{"compound": "alpha-thorium disilicide", "method": "r2SCAN+SOC", "volume of the conventional unit cell (Z = 4) [Å³]": 245.8, "volume per atom [Å³]": 20.49}
{"compound": "F3IrO", "space_group": "No. 9", "method": "r2SCAN", "volume of the conventional unit cell [Å³]": 242.0, "number of atoms in the cell": 20}
{"compound": "ScSe4Tl5", "space_group": "No. 12", "method": "r2SCAN+rVV10", "volume of the conventional unit cell (Z = 2) [Å³]": 584.8, "volume per atom [Å³]": 29.24}
{"compound": "Ba2Sn3", "space_group": "No. 71", "method": "PET-OMat-S (machine-learned potential)", "volume of the conventional unit cell (10 atoms) [Å³]": 369.2, "volume per atom [Å³]": 36.92}
{"compound": "Ba18IrMo6O54Y11", "space_group": "No. 2", "method": "r2SCAN", "volume of the conventional unit cell [Å³]": 1366, "number of atoms in the cell": 90}
{"compound": "CrMo6Ti", "space_group": "No. 65", "method": "HISS", "volume of the conventional unit cell (Z = 2) [Å³]": 237.3}
{"compound": "KBiVCl6", "space_group": "P-31c", "method": "r2SCAN+U+rVV10", "volume of the conventional unit cell [Å³]": 522.2, "number of formula units Z": 2, "volume per atom [Å³]": 29.01}
{"compound": "Bi2Hf4KNaO12", "space_group": "No. 25", "method": "PBEsol", "volume of the conventional unit cell [Å³]": 277.0, "number of formula units Z": 1}
{"compound": "GaN2Sc", "space_group": "No. 123", "method": "r2SCAN", "volume of the conventional unit cell [Å³]": 42.10, "number of formula units Z": 1, "volume per atom [Å³]": 10.52}
{"compound": "rhombohedral antimony", "method": "SevenNet-l3i5 (machine-learned potential)", "volume of the conventional unit cell (hexagonal axes) [Å³]": 192.5, "number of atoms in the cell": 6}
{"compound": "perovskite-type BEuRh3", "method": "r2SCAN+rVV10", "volume of the conventional unit cell (Z = 1) [Å³]": 74.15}
{"compound": "Ge4Ni", "space_group": "No. 152", "method": "r2SCAN", "volume of the conventional unit cell [Å³]": 250.5, "number of atoms in the cell": 15}
{"compound": "barium tetrafluoroborate", "space_group": "No. 12", "method": "HSE06", "volume of the conventional unit cell [Å³]": 288.0, "number of atoms in the cell": 22}
{"compound": "Co4NbTi", "space_group": "No. 216", "method": "PBE", "volume of the conventional unit cell (Z = 4) [Å³]": 297.8}
{"compound": "Ca4Ga3LiN6", "space_group": "No. 229", "method": "SCAN+rVV10", "volume of the conventional unit cell [Å³]": 444.4, "number of formula units Z": 2}
{"compound": "Sc4Zn", "space_group": "No. 139", "method": "r2SCAN", "volume of the conventional unit cell (10 atoms) [Å³]": 226.6}
{"compound": "CuYTe2", "space_group": "I-42d", "method": "PBEsol", "volume of the conventional unit cell [Å³]": 510.7, "number of formula units Z": 4}
{"compound": "AsCuHg", "space_group": "No. 186", "method": "LDA", "volume of the conventional unit cell (6 atoms) [Å³]": 123.0}
{"compound": "CoIr3Sb4Te4", "space_group": "R3", "method": "SCAN+rVV10", "volume of the conventional unit cell (hexagonal axes) [Å³]": 760.7, "number of formula units Z": 3}
{"compound": "YSc2GaN4", "space_group": "I4/mmm", "method": "PBEsol", "volume of the conventional unit cell (Z = 2) [Å³]": 187.2}
{"compound": "Al2GaN4Sc", "space_group": "No. 119", "method": "r2SCANh", "volume of the conventional unit cell [Å³]": 150.2, "number of formula units Z": 2}
{"compound": "BeGe2N4Zn", "space_group": "No. 31", "method": "r2SCAN+rVV10", "volume of the conventional unit cell (Z = 2) [Å³]": 161.9, "volume per atom [Å³]": 10.12}
{"compound": "FeMoSe4", "space_group": "No. 13", "method": "HSE06", "volume of the conventional unit cell (Z = 2) [Å³]": 214.1}
{"compound": "AlBiV3", "space_group": "No. 139", "method": "r2SCAN+rVV10", "volume of the conventional unit cell (Z = 4) [Å³]": 343.8}